| Crystal | Symmetry | Method | Result |
|---|---|---|---|
| SnTe3 | P4/nmm | r²SCAN | N(E) within ~0.2 eV of EF 0.433 states/eV per atom; Hill shear modulus 12.16 GPa; Young's modulus (Voigt–Reuss–Hill average) 33.45 GPa; elastic stiffness c11 74.68 GPa; elastic stiffness c12 51.76 GPa; elastic stiffness c13 33.57 GPa |
| ZrSeS/MoTe₂ bilayer | - | r2SCAN+rVV10 | binding energy Eb 15.7 meV/Å^2; d_interlayer 3.54 Å; interfacial dipole 0.198 eV |